Q: What does r2SCAN give for Sr3InTi2O9 (strontium indium titanium oxide) (space group P-3m1)?
A: The energy above hull is 78 meV/atom, the cohesive energy is 5.80 eV/atom, the states at Fermi level is 0.31 per eV per atom, the unenhanced Sommerfeld coefficient is 10.9 mJ/(mol K²) and the density is 5.33 g/cm³.

Task: estimate the r2SCAN result for the Mg-Au compound Mg5Au3 (space group I4/mcm).
Answer: energy above hull 0.0 meV/atom, cohesive energy 2.90 eV/atom, states at Fermi level 0.18 per eV per atom, unenhanced Sommerfeld coefficient 3.44 mJ/(mol K²), density 7.90 g/cm³ and formation energy with spin-orbit coupling -0.558 eV/atom